Computed values

Within r2SCAN+U, Mg₁₄NiAlO₁₆ (No. 47) is found to have an electron mass (along a) of 0.37 m_e, an electron mass (along b) of 0.38 m_e and an electron mass (along c) of 0.41 m_e. Within r²SCAN, Rb3KCd2H8 (P-3m1) is found to have an electron mass (in the ab plane) of 0.54 m_e and an electron mass (along c) of 0.56 m_e. Within r2SCAN+rVV10, C₇H₂₄NNaO₅S₂ (No. 2) is found to have an electron mass (at 2° from [110]) of 0.91 m_e and an electron mass (at 17° from [1−10]) of 3.2 m_e. CsK₃Tl₂Br₆ (No. 12) was studied in r2SCAN+rVV10, where its electron mass (along b) equals 0.42 m_e, its electron mass (at 25° from the normal to the ab plane) equals 0.88 m_e and its electron mass (at 3° from [10−1]) equals 1.6 m_e. Na2LuMoO4(PO4) (Ibca) was studied in r²SCAN, where its electron mass (along a) equals 2.6 m_e, its electron mass (along c) equals 4.0 m_e and its electron mass (along b) equals 42 m_e. C₁₃H₁₆N₄O₃ (No. 2) was studied in r2SCAN+rVV10, where its electron mass (along b) equals 2.2 m_e and its electron mass (at 4° from the normal to the bc plane) equals 25 m_e. Within r2SCAN+U+rVV10, Rb2MoI2Cl4 (I4/mmm) is found to have an electron mass (in the ab plane) of 2.0 m_e. Within r²SCAN, CaBiO₂Cl (No. 11) is found to have an electron mass (along b) of 0.56 m_e, an electron mass (at 14° from a) of 0.85 m_e and an electron mass (at 14° from the normal to the ab plane) of 4.2 m_e. Cs2Pd(N3)4 (P21/c) was studied in r²SCAN, where its electron mass (at 15° from a) equals 8.6 m_e, its electron mass (along b) equals 9.0 m_e and its electron mass (at 15° from the normal to the ab plane) equals 48 m_e. Within r²SCAN, V2Te2O9 (P21/c) is found to have an electron mass (along a) of 1.3 m_e and an electron mass (along b) of 5.8 m_e. ordered K₀.₅Na₀.₅O₃ (No. 2) was studied in r²SCAN, where its electron mass (at 2° from [1−10]) equals 1.9 m_e, its electron mass (at 8° from [110]) equals 16 m_e and its electron mass (at 6° from the normal to the ab plane) equals 31 m_e. RbNa₂NbO₄ (No. 121) was studied in r²SCAN, where its electron mass (in the ab plane) equals 0.64 m_e and its electron mass (along c) equals 0.73 m_e. Ca₃BiO₃Cl₃ (No. 62) was studied in r²SCAN, where its electron mass (along a) equals 5.8 m_e, its electron mass (along b) equals 6.3 m_e and its electron mass (along c) equals 18 m_e. Within r²SCAN, SbP4O12 (C2/c) is found to have an electron mass (at 14° from the normal to the ab plane) of 9.2 m_e, an electron mass (at 14° from a) of 21 m_e and an electron mass (along b) of 30 m_e. Within r2SCAN+rVV10, WMo₂Te₆ (No. 156) is found to have an electron mass (in the ab plane) of 0.57 m_e and an electron mass (along c) of 1.1 m_e. Cs2In3Cl5 (C2/m) was studied in r2SCAN+rVV10, where its electron mass (along b) equals 0.47 m_e, its electron mass (at 10° from c) equals 2.2 m_e and its electron mass (at 10° from the normal to the bc plane) equals 5.4 m_e.